MgAc2O4 [Cmce, No. 64]
functional: DFT-PBEsol
volume of the unit cell (Z = 4): 404.9 Å³

SnZn5Se4Te2 [Pmm2, No. 25]
functional: PET-OMAD-S (machine-learned potential)
cell volume (Z = 1): 256.5 Å³
volume per atom: 21.38 Å³

Ir2Lu3Si3 [Cmcm, No. 63]
functional: r²SCAN+rVV10
unit-cell volume (32 atoms): 567.4 Å³

Zn3DyP3 [P6_3/mmc, No. 194]
functional: DFT-r2SCAN
conventional cell volume (14 atoms): 269.6 Å³
volume per atom: 19.26 Å³

PbLi2SiS4 [I-42m, No. 121]
functional: DFT-r2SCAN
volume of the unit cell: 326.2 Å³
number of atoms in the cell: 16

Sc6TiTe2 [P-62m]
functional: MACE-MPA-0 (machine-learned potential)
unit-cell volume (9 atoms): 210.0 Å³

CsCl-type AuTm
functional: DFT-PBE
cell volume: 44.82 Å³
number of formula units Z: 1
volume per atom: 22.41 Å³

Ga2Tl [I4/mmm, No. 139]
functional: OFR2
unit-cell volume (6 atoms): 132.3 Å³

SnV3Nb3Ge [Pmm2, No. 25]
functional: DFT-PBE
unit cell volume (Z = 1): 130.6 Å³

NaNH2 [Cmcm]
functional: r²SCAN+D3
cell volume V: 139.2 Å³
number of formula units Z: 4

BiGeTe2 [R-3m, No. 166]
functional: DFT-HSE06
volume of the unit cell (hexagonal axes, 12 atoms): 350.2 Å³

MoSeTe [P6_3mc, No. 186]
functional: PET-OMAD-S+D3(BJ) (machine-learned potential)
unit cell volume (6 atoms): 123.6 Å³

Ga2Ir3Fe3 [P4/mmm, No. 123]
functional: DFT-r2SCAN
unit cell volume: 106.0 Å³
number of formula units Z: 1

BaLa [P-3m1]
functional: HSE03+SOC
unit cell volume: 199.3 Å³
number of atoms in the cell: 4

digallium pentatelluride [C2/m, No. 12]
functional: r²SCAN+D3(BJ)
unit cell volume: 449.3 Å³
number of formula units Z: 2

Ni2FeO4 [Fd-3m, No. 227]
functional: DFT-PBE
remark: doubtful
cell volume: 532.8 Å³
number of formula units Z: 8

Ga2InMn9 [P-62m, No. 189]
functional: PET-OMat-S (machine-learned potential)
cell volume V: 152.2 Å³
number of atoms in the cell: 12

NbMg3O5 [P1, No. 1]
functional: DFT-r2SCAN
conventional cell volume: 551.3 Å³
number of formula units Z: 6
volume per atom: 10.21 Å³

TaSeTe [P3m1, No. 156]
functional: PBE+D3(BJ)
cell volume (12 atoms): 278.3 Å³
volume per atom: 23.19 Å³

V2Ti3Ge3 [P6_3/mcm, No. 193]
functional: DFT-r2SCAN
unit cell volume: 240.6 Å³
number of atoms in the cell: 16

L10 PdPt [P4/mmm, No. 123]
functional: PET-OMat-S (machine-learned potential)
unit cell volume: 30.77 Å³
number of formula units Z: 1
volume per atom: 15.39 Å³

AuCuPd2Sc2 [Amm2, No. 38]
functional: DFT-HSE06
unit cell volume (Z = 2): 203.5 Å³
volume per atom: 16.96 Å³

C14H12CoN4O5 [C2/m, No. 12]
functional: r²SCAN+rVV10
unit-cell volume (Z = 4): 1418 Å³

Ni2SrO4 [P2_1/m, No. 11]
functional: r²SCAN+U
unit cell volume: 336.6 Å³
number of atoms in the cell: 28

magnesium hydroxide fluoride [Pnma, No. 62]
functional: DFT-r2SCAN
cell volume: 143.7 Å³
number of formula units Z: 4

SnW2S8 [P-3m1]
functional: r²SCAN+D3(BJ)
unit cell volume (11 atoms): 286.1 Å³
volume per atom: 26.00 Å³

CuS [C2/m]
functional: DFT-PBE
conventional cell volume: 129.4 Å³
number of atoms in the cell: 8

Al2CdTe2Se2 [P1, No. 1]
functional: r²SCAN+rVV10
conventional cell volume (7 atoms): 202.5 Å³
volume per atom: 28.93 Å³

Cs2BrI [P4/mmm, No. 123]
functional: DFT-PBE
unit cell volume: 186.4 Å³
number of formula units Z: 1

Cr2W [I4/mmm, No. 139]
functional: DFT-r2SCAN
volume of the conventional unit cell (6 atoms): 77.52 Å³
volume per atom: 12.92 Å³

PbEu3I8 [P3m1]
functional: r²SCAN+rVV10
cell volume (12 atoms): 518.6 Å³
volume per atom: 43.22 Å³

Al3PAsSb [P3m1, No. 156]
functional: PET-OMat-S (machine-learned potential)
unit cell volume (Z = 1): 148.0 Å³